First-principles data

r2SCAN+U predicts that hexagonal RbNiF$_3$ has a unit cell volume of 423.6 Å³, a number of formula units Z of 6 and a volume per atom of 14.12 Å³.

DFT-HSE06 gives B2 USb a cell volume of 53.07 Å³ and a number of formula units Z of 1.

PBE+D4 gives Cd$_2$SSe (P3m1, No. 156) a unit-cell volume of 324.9 Å³ and a number of formula units Z of 3.

PET-OMat-S (machine-learned potential) predicts that LaCuIn$_2$ (Cmcm, No. 63) has a cell volume V of 380.6 Å³ and a number of formula units Z of 4.

DFT-PBEsol gives L10 NiFe a cell volume V (2 atoms) of 21.51 Å³.

DFT-PBEsol predicts that MoW$_2$B$_6$ (R$\bar{3}$m, No. 166) has a conventional cell volume (hexagonal axes, 27 atoms) of 234.0 Å³.

DFT-r2SCAN predicts that chalcopyrite CuAlS2 (I-42d) has a unit-cell volume of 293.1 Å³ and a number of formula units Z of 4.

DFT-PBEsol gives LiZnN (P21/c) a conventional cell volume (12 atoms) of 132.6 Å³.

MACE-MPA-0 (machine-learned potential) gives CdZnTiSe$_4$ (I$\bar{4}$, No. 82) a unit cell volume (14 atoms) of 393.6 Å³.

DFT (LDA) gives ordered GaSe$_{0.75}$S$_{0.25}$ (P3m1, No. 156) a conventional cell volume (8 atoms) of 184.0 Å³.

rVV10 gives alpha-Sn (Fd$\bar{3}$m, No. 227) a unit cell volume of 300.3 Å³ and a number of atoms in the cell of 8.

DFT-HSE06 predicts that AgCrO$_2$ (Cmcm, No. 63) has a unit cell volume of 191.5 Å³ and a number of atoms in the cell of 16.

PET-OMAD-S (machine-learned potential) gives Li$_4$Ag$_2$PbBi (R3m, No. 160) a unit cell volume (hexagonal axes, Z = 3) of 445.9 Å³.

r2SCAN+rVV10 predicts that Sr$_6$Si$_2$NCl (Fm$\bar{3}$m, No. 225) has a unit-cell volume of 1188 Å³ and a number of formula units Z of 4.

DFT-r2SCAN predicts that Mg3Cd4Pb5 (P4/mmm) has a unit cell volume of 304.3 Å³, a number of atoms in the cell of 12 and a volume per atom of 25.36 Å³.

DFT-PBEsol gives In$_4$BSb$_5$ (Imm2, No. 44) a cell volume V (20 atoms) of 611.7 Å³.

r2SCAN+rVV10 gives Y$_3$GeTaCl$_5$ (P2$_1$/m, No. 11) a unit cell volume of 475.8 Å³ and a number of atoms in the cell of 20.

BLYP predicts that Tl$_6$SeI$_4$ (P4/mnc, No. 128) (remark: it relaxed far from the starting structure) has a unit cell volume of 1116 Å³ and a number of atoms in the cell of 22.

DFT-HSE06 predicts that Ba$_3$BiBO$_3$ (P6$_3$/mmc, No. 194) has a volume of the unit cell of 403.2 Å³ and a number of atoms in the cell of 16.

r2SCAN+rVV10 gives LiNp$_3$Sb$_5$ (P6$_3$/mcm, No. 193) a unit cell volume (18 atoms) of 455.2 Å³ and a volume per atom of 25.29 Å³.

DFT-r2SCAN gives La$_2$Pd$_2$Sn (P4/mbm, No. 127) a unit-cell volume (Z = 2) of 248.0 Å³ and a volume per atom of 24.80 Å³.

r2SCAN+D3(BJ) gives SnF$_4$ (I4/mmm, No. 139) a volume of the conventional unit cell (10 atoms) of 127.7 Å³.

optPBE-vdW gives Ir5Cu (P4/mmm) a cell volume V of 86.24 Å³ and a number of atoms in the cell of 6.

PET-OMat-S (machine-learned potential) predicts that Zn$_2$PI (P3m1, No. 156) has a cell volume V of 111.8 Å³ and a number of atoms in the cell of 4.

DFT-PBEsol gives AlP (P42/mnm) a volume of the unit cell of 171.6 Å³, a number of formula units Z of 4 and a volume per atom of 21.44 Å³.

PBE+D3(BJ) predicts that ReSSe (Imm2) has a cell volume V (24 atoms) of 446.0 Å³.

DFT-r2SCAN predicts that WNi$_3$ (Pmmn, No. 59) has a volume of the unit cell (8 atoms) of 92.56 Å³.

MACE-MPA-0 (machine-learned potential) gives BaLaZn$_2$Si$_2$ (P$\bar{3}$m1, No. 164) a unit cell volume of 149.4 Å³ and a number of atoms in the cell of 6.

DFT-r2SCAN gives Rh2CdGa3 (Fmmm) a unit-cell volume (24 atoms) of 428.7 Å³.

DFT-r2SCAN gives TiGe (P6$_3$/mmc, No. 194) a volume of the unit cell of 69.40 Å³ and a number of formula units Z of 2.

r2SCAN+rVV10 gives CuSO4·3H2O (Cc) a conventional cell volume of 515.4 Å³ and a number of formula units Z of 4.

PET-OMAD-S (machine-learned potential) predicts that HfZrNb$_2$W$_2$ (Pmma, No. 51) has a unit cell volume of 224.6 Å³ and a number of formula units Z of 2.